First-principles data

1. SnGe5N8 (space group F-43m), on the lattice of SnSi5N8: r2SCAN meta-GGA calculated VBM–CBM gap 3.29 eV
2. C10H8Cl2N2S2Si (space group P-1): HSE06 hybrid DFT calculated VBM–CBM gap 3.46 eV
3. ZnGaPS (space group R3m): HSE06 hybrid DFT calculated VBM–CBM gap 2.78 eV
4. BaAgSb (space group I41md): r2SCAN+rVV10 calculated VBM–CBM gap 0.37 eV